Simulation summary

| compound | symmetry | theory | remark | net magnetization [μB per atom] |
|---|---|---|---|---|
| Y3Fe2Ru4 intermetallic | P-1 | r2SCAN | - | 0.67 |
| L12 Zr3Al | - | MS2 | - | 0.00 |
| Y2MgSn intermetallic | P4/mmm | r2SCAN | - | 0.00 |
| Co2AgAl2 intermetallic | Cm | r2SCAN | - | 0.59 |
| V4O5F7 | P1 | r²SCAN+U | the magnetic order is undecided | 0.19 |
| CrFe4Pd intermetallic | F-43m | r2SCAN | - | 1.22 |
| Na3ThPa2Te6 | P-1 | r²SCAN+rVV10 | - | 0.41 |
| scandium aluminum oxide ScAlO3 | P-6m2 | r2SCAN | - | 0.00 |